At the r2SCAN+rVV10 level, NdAsSe (space group Pnma) shows a cell volume of 289.4 Å³, a number of formula units Z of 4 and a volume per atom of 24.12 Å³.
According to r2SCAN+rVV10, Ag2Cd5In4Se12 (space group I222) has a cell volume (Z = 2) of 1300 Å³.
According to GFN1-xTB (tight binding), Ga2AlP3 (space group P63mc) has a cell volume (Z = 2) of 265.6 Å³ and a volume per atom of 22.14 Å³.
At the MACE-MPA-0 (machine-learned potential) level, AuIn<sub>4</sub> intermetallic (space group Ccce) shows a cell volume of 513.4 Å³ and a number of atoms in the cell of 20.